Simulation summary

r²SCAN run on hexagonal YRh₂Cu₃ (space group P6/mmm) finished: net moment = 0.1 μB per atom
rMS-RPBEl run on Ca3Ag2Sn (space group P4/mmm), on the lattice of Ca3Ag2Ga finished: density of states within about 0.2 eV of the Fermi level = 0.510 states/eV per atom
r2SCAN+rVV10 run on rhombohedral RhSiTe₃ (space group R-3), absolute temperature 600 K finished: frequency below which heat is carried (50%) = 41 cm-1, frequency below which heat is carried (90%) = 79 cm-1
r²SCAN run on K4RuO5 (space group C2) finished: volume = 18 Å³ per atom
r²SCAN run on tetragonal ScAl₂Ge (space group I4/mmm) finished: states at the Fermi level = 0.26 per eV per atom
GGA-PBEsol run on trigonal Cs₂PuCl₆ (space group P-3m1), biaxially strained by +0.8% in the (11-20) plane (remark: without LO-TO splitting) finished: top optical phonon = 289 cm⁻¹
r2SCAN+U+rVV10 run on monoclinic KCaMnCl₅ (space group C2/c) finished: energy of formation = -2.2 eV per atom
r2SCAN+D3(BJ) run on Cd2Zn3Se5 (space group I-4m2), +2.4% biaxial strain in the (001) plane finished: computed smallest direct gap = 1.404 eV
PET-OMat-S (machine-learned potential) run on ScTiCo2 (space group P4/mmm) finished: volume = 14 Å³ per atom
r²SCAN run on orthorhombic Li₃CuTe₂ (space group Ibam) finished: mean Bader basin volume (Li) = 4.0 Å³, mean Bader basin volume (Cu) = 15.9 Å³, mean Bader basin volume (Te) = 48.3 Å³
HSE run on trigonal Ba₃FeTa₂O₉ (space group P-3m1), biaxially strained by +1.5% in the (0001) plane finished: computed band gap = 2.1 eV
r²SCAN run on In₆Ga₂TeSe₇, neutral In vacancy (site 3 of 6) in a sheet, supercell of 32 atoms finished: work function = 5.7 eV
r2SCAN+rVV10 run on La2O2Te (space group I4/mmm), (103) surface finished: surface ionization energy = 3.7 eV
r2SCAN+rVV10 run on monoclinic La₄GaTeS₂ (space group P2/m) finished: states at the Fermi level per eV per atom of its element (S 3p) = 0.066
GGA-PBEsol run on tetragonal CoInAlSe₄ (space group I-4) finished: net moment = 0.4 μB per atom
r²SCAN run on Cu3ZnW4O16 (space group P1) finished: shear modulus = 55.9 GPa, Young's modulus = 146 GPa, Poisson ratio = 0.30, density = 7.80 g/cm³, hydrostatic bulk modulus = 96.8 GPa, universal anisotropy index = 1.7
r²SCAN run on triclinic RbAu(SO₄)₂ (space group P-1) finished: elastic constant (C45) = -2.7 GPa, elastic constant (C46) = -3.1 GPa, elastic constant (C56) = 1.2 GPa
r²SCAN run on hexagonal RhCu₃Ga₃ (space group P6₃/m) finished: mean Bader basin volume (Rh) = 17.5 Å³, mean Bader basin volume (Cu) = 11.8 Å³, mean Bader basin volume (Ga) = 12.9 Å³
AMSET without the carriers' screening of phonons (r2SCAN's bands fitted to HSE06's, with spin-orbit coupling) run on tetragonal Al₂SbP (space group I-42d) finished: mobility of holes at 600 K by AMSET = 52 cm²/(V s), peak power factor with holes at 600 K by AMSET = 32.3 μW/(cm K²), Seebeck coefficient with 10¹⁹ holes per cm³ at 600 K by AMSET = 413 μV/K, peak figure of merit with holes at 600 K for an assumed lattice = 0.87, mobility of holes at 600 K by AMSET along the second-best axis = 46 cm²/(V s), rate at which polar phonons scatter holes in the pure crystal at 600 K = 41.1 per ps
GGA-PBEsol run on cristobalite-type PNO (space group I2₁2₁2₁) finished: transverse speed of sound in a polycrystal = 4.434 km/s, elastic Debye temperature = 620.8 K
r2SCAN+rVV10 run on CsScP2Se3S4 (space group C2) finished: field gradient Vzz (Cs) = 5.59 ×10²¹ V/m², field gradient's asymmetry (Cs) = 0.62, quadrupole coupling size (Cs) = 0.463 MHz, highest NQR line (Cs) = 0.095 MHz, field gradient Vzz (Sc) = -1.12 ×10²¹ V/m², field gradient's asymmetry (Sc) = 0.51
PBEsol+DMFT run on tetragonal YNbSi (space group I4/mmm), (100) facet, 3.9 Å thick layer finished: computed band gap = 0.0 eV
r²SCAN run on BaRh2Ge2 (space group I4/mmm) finished: mean Bader basin volume (Ba) = 26.3 Å³, mean Bader basin volume (Rh) = 19.9 Å³, mean Bader basin volume (Ge) = 20.5 Å³
r²SCAN run on cubic YNi₄Sn (space group F-43m) finished: electrons per atom (filled shells, Y 4d) = 2.5, band centre from the Fermi level (filled shells, Y 4d) = -3.10 eV, electrons per atom (filled shells, Ni 3d) = 8.9, band centre from the Fermi level (filled shells, Ni 3d) = -1.87 eV, electrons per atom (filled shells, Sn 5s) = 1.4, band centre from the Fermi level (filled shells, Sn 5s) = -8.40 eV